DFT results

Formula  Symmetry  Theory  Mean ε2 of the transitions between bands from 800 to 2500 nm  Mean absorption of a small sphere in water from 700 to 1350 nm [μm² per μm³]  Mean absorption of a small sphere in water from 400 to 700 nm [μm² per μm³]
Ti8Rh7Al15  Imm2  DFT (r2SCAN)  34.7  4.8  14.2
Ta4Ni2C  Fd-3m  DFT (r2SCAN)  35.7  4.83  11.4
Y2In  P63/mmc  r²SCAN+rVV10  31.1  5.7  18.5